Simulation summary

When hexagonal Ni2TiGe (P63/mmc) is calculated with r2SCAN, the unit cell volume is 103.3 Å³ and the number of atoms in the cell is 8.

When Cu2GaAlO4 (P2/m) is calculated with PBEsol, the unit cell volume (8 atoms) is 83.51 Å³ and the volume per atom is 10.44 Å³.

We ran r2SCAN+rVV10 on tetragonal YZrTe (I4/mmm) and found that its unit cell volume is 296.5 Å³ and its number of formula units Z is 4.

When orthorhombic TiCuGa (Immm) is calculated with r2SCAN, the unit cell volume is 172.7 Å³ and the number of formula units Z is 4.

We ran MACE-MPA-0 (machine-learned potential) on CaPb2 (P63/mmc) (remark: doubtful) and found that its unit cell volume (6 atoms) is 191.7 Å³ and its volume per atom is 31.95 Å³.

When monoclinic ScInS3 (P21/m) is calculated with r2SCAN+D3(BJ)+SOC, the unit cell volume is 222.7 Å³ and the number of formula units Z is 2.

We ran r2SCAN on ScRh2Si2 (I4/mmm) and found that its unit cell volume (Z = 2) is 154.2 Å³.

We ran r2SCAN+rVV10 on monoclinic Mg(OH)2 (C2) and found that its unit cell volume is 238.8 Å³ and its number of atoms in the cell is 30.

When trigonal EuTa7O19 (P321) is calculated with r2SCAN, the unit cell volume is 672.3 Å³ and the number of atoms in the cell is 54.

We ran r2SCAN on rhombohedral CaBiO3 (R-3) and found that its unit cell volume (hexagonal axes, 30 atoms) is 452.1 Å³ and its volume per atom is 15.07 Å³.

We ran HSE06 on tetragonal Ti4AgAl3 (I4/mmm) and found that its unit cell volume (16 atoms) is 258.7 Å³.

When orthorhombic Nb3W6Ta2Mo (Immm) is calculated with HISS, the unit cell volume (Z = 2) is 393.4 Å³.

When monoclinic Zn2Si2As3P (C2) is calculated with r2SCAN, the unit cell volume (16 atoms) is 332.5 Å³.

We ran r2SCAN on orthorhombic CoAl2SO8 (Cmmm) and found that its unit cell volume is 201.9 Å³ and its number of formula units Z is 2.

When cubic Zn3As2 (Ia-3) is calculated with PBE, the unit cell volume is 1697 Å³, the number of atoms in the cell is 80 and the volume per atom is 21.21 Å³.

We ran r2SCAN on tetragonal HfFeRh2 (I4/mmm) and found that its unit cell volume is 121.7 Å³ and its number of formula units Z is 2.

We ran PET-OMat-S (machine-learned potential) on orthorhombic HfTiC (Fmmm) and found that its unit cell volume is 318.1 Å³ and its number of formula units Z is 8.

When zinc-blende SiGe (F-43m) is calculated with WC, the unit cell volume is 170.1 Å³, the number of atoms in the cell is 8 and the volume per atom is 21.27 Å³.

We ran r2SCAN on monoclinic CuGaMoO5 (Pc) and found that its unit cell volume is 216.6 Å³ and its number of formula units Z is 2.

We ran r2SCAN on ThCuGeN (P4/nmm) and found that its unit cell volume (Z = 2) is 141.4 Å³.

We ran r2SCAN+D3 on rhombohedral InF3 (R-3c) and found that its unit cell volume (hexagonal axes) is 343.7 Å³ and its number of atoms in the cell is 24.

We ran PBE on monoclinic ZrO2 and found that its unit cell volume (12 atoms) is 144.3 Å³.

We ran r2SCAN on trigonal HfAlNbN3 (P3m1) and found that its unit cell volume (Z = 1) is 62.20 Å³.

We ran revPBE on monoclinic AuCl3 (P21/c) (remark: it relaxed far from the starting structure) and found that its unit cell volume is 844.8 Å³ and its number of atoms in the cell is 16.